tetragonal Cl2O5Ra3Tl2 [I4/mmm, #139] / DFT-r2SCAN / states at the Fermi level per eV per atom of its element (Tl 6s): 0.039 / states at the Fermi level per eV per atom of its element (Tl 6p): 0.004 / states at the Fermi level per eV per atom of its element (Ra 6d): 0.001 / states at the Fermi level per eV per atom of its element (O 2p): 0.13 / states at the Fermi level per eV per atom of its element (Cl 3p): 0.008
Sr4ZnSi3 [Pmm2] / DFT-r2SCAN / states at the Fermi level per eV per atom of its element (Sr 4d): 0.35 / states at the Fermi level per eV per atom of its element (Zn 3d): 0.006 / states at the Fermi level per eV per atom of its element (Si 3p): 0.21
tetragonal CaGe4Ir4Y [P4/mmm, #123] / DFT-r2SCAN / states at the Fermi level per eV per atom of its element (Ca 3d): 0.26 / states at the Fermi level per eV per atom of its element (Y 4d): 0.67 / states at the Fermi level per eV per atom of its element (Ir 5d): 0.28 / states at the Fermi level per eV per atom of its element (Ge 4s): 0.026 / states at the Fermi level per eV per atom of its element (Ge 4p): 0.16
AuGe2Te2 [C2/c] / r2SCAN+rVV10 / states at the Fermi level per eV per atom of its element (Au 5d): 0.12 / states at the Fermi level per eV per atom of its element (Ge 4s): 0.095 / states at the Fermi level per eV per atom of its element (Ge 4p): 0.17 / states at the Fermi level per eV per atom of its element (Te 5s): 0.013 / states at the Fermi level per eV per atom of its element (Te 5p): 0.38